First-principles data

Na5InSe4 (P2_1/m) | r²SCAN+rVV10 | avg. Bader vol. (Na) 10.2 Å³ | avg. Bader vol. (In) 21.2 Å³ | avg. Bader vol. (Se) 46.0 Å³
Na3AuCl6 (P2_1/c) | r²SCAN+rVV10 | avg. Bader vol. (Na) 9.8 Å³ | avg. Bader vol. (Au) 19.3 Å³ | avg. Bader vol. (Cl) 31.7 Å³
BaIrIn3 (Pnma) | DFT (r2SCAN) | avg. Bader vol. (Ba) 28.4 Å³ | avg. Bader vol. (Ir) 26.1 Å³ | avg. Bader vol. (In) 25.0 Å³
Li4AuI5 (R3m) | r²SCAN+rVV10 | avg. Bader vol. (Li) 4.1 Å³ | avg. Bader vol. (Au) 29.5 Å³ | avg. Bader vol. (I) 55.0 Å³
YSnF7 (P2_1/c) | DFT (r2SCAN) | avg. Bader vol. (Y) 11.7 Å³ | avg. Bader vol. (Sn) 9.2 Å³ | avg. Bader vol. (F) 15.1 Å³
PuTiCl6 (C2/m) | r²SCAN+U+rVV10 | avg. Bader vol. (Pu) 20.5 Å³ | avg. Bader vol. (Ti) 9.5 Å³ | avg. Bader vol. (Cl) 30.2 Å³
Cu6Zn6In (Immm) | DFT (r2SCAN) | avg. Bader vol. (Cu) 12.7 Å³ | avg. Bader vol. (Zn) 13.5 Å³ | avg. Bader vol. (In) 19.3 Å³
Pd2Pt9Sb (P4/mmm) | DFT (r2SCAN) | avg. Bader vol. (Pd) 13.7 Å³ | avg. Bader vol. (Pt) 16.2 Å³ | avg. Bader vol. (Sb) 14.5 Å³
SrPd8Ga4 (I4/mmm) | DFT (r2SCAN) | avg. Bader vol. (Sr) 16.4 Å³ | avg. Bader vol. (Pd) 17.8 Å³ | avg. Bader vol. (Ga) 12.7 Å³
CaYCuSi3 (Fmmm) | DFT (r2SCAN) | avg. Bader vol. (Ca) 13.4 Å³ | avg. Bader vol. (Y) 16.1 Å³ | avg. Bader vol. (Cu) 18.8 Å³ | avg. Bader vol. (Si) 22.4 Å³
In6Ga3Br14 (P3) | r²SCAN+rVV10 | avg. Bader vol. (In) 30.6 Å³ | avg. Bader vol. (Ga) 13.4 Å³ | avg. Bader vol. (Br) 37.4 Å³
C13H20Br2O5 (P1) | r²SCAN+rVV10 | avg. Bader vol. (C) 7.4 Å³ | avg. Bader vol. (H) 6.2 Å³ | avg. Bader vol. (O) 14.4 Å³ | avg. Bader vol. (Br) 37.2 Å³
HfCrB4 (Pbam) | DFT (r2SCAN) | avg. Bader vol. (Hf) 11.4 Å³ | avg. Bader vol. (Cr) 8.7 Å³ | avg. Bader vol. (B) 8.3 Å³
RbMnH3 (P63/mmc) | DFT (r2SCAN) | avg. Bader vol. (Rb) 29.6 Å³ | avg. Bader vol. (Mn) 13.0 Å³ | avg. Bader vol. (H) 13.1 Å³
Hf3TiIr12 (P4/mmm) | DFT (r2SCAN) | avg. Bader vol. (Hf) 10.8 Å³ | avg. Bader vol. (Ti) 8.4 Å³ | avg. Bader vol. (Ir) 16.7 Å³
Ca2Pd5Bi (I4mm) | DFT (r2SCAN) | avg. Bader vol. (Ca) 12.2 Å³ | avg. Bader vol. (Pd) 20.7 Å³ | avg. Bader vol. (Bi) 23.5 Å³
MgIr3 (Cmmm) | DFT (r2SCAN) | avg. Bader vol. (Mg) 4.8 Å³ | avg. Bader vol. (Ir) 17.6 Å³
Ca3Mg2Zn9 (Immm) | DFT (r2SCAN) | avg. Bader vol. (Ca) 14.4 Å³ | avg. Bader vol. (Mg) 7.4 Å³ | avg. Bader vol. (Zn) 23.4 Å³
LaRh2PtB (P4/mmm) | DFT (r2SCAN) | avg. Bader vol. (La) 18.1 Å³ | avg. Bader vol. (Rh) 17.4 Å³ | avg. Bader vol. (Pt) 19.6 Å³ | avg. Bader vol. (B) 6.9 Å³
Ti3MoZn2 (Cmmm) | DFT (r2SCAN) | avg. Bader vol. (Ti) 11.3 Å³ | avg. Bader vol. (Mo) 22.1 Å³ | avg. Bader vol. (Zn) 18.5 Å³
Ba3Pt4As4 (Immm) | DFT (r2SCAN) | avg. Bader vol. (Ba) 25.2 Å³ | avg. Bader vol. (Pt) 25.2 Å³ | avg. Bader vol. (As) 21.7 Å³
K2BaHgF6 (P2_1/c) | DFT (r2SCAN) | avg. Bader vol. (K) 20.2 Å³ | avg. Bader vol. (Ba) 25.5 Å³ | avg. Bader vol. (Hg) 18.9 Å³ | avg. Bader vol. (F) 17.8 Å³
MnFe6Ge6 (P6/mmm) | DFT (r2SCAN) | avg. Bader vol. (Mn) 12.4 Å³ | avg. Bader vol. (Fe) 11.3 Å³ | avg. Bader vol. (Ge) 16.1 Å³
Y3Se4 (C2/m) | r²SCAN+rVV10 | avg. Bader vol. (Y) 15.4 Å³ | avg. Bader vol. (Se) 35.4 Å³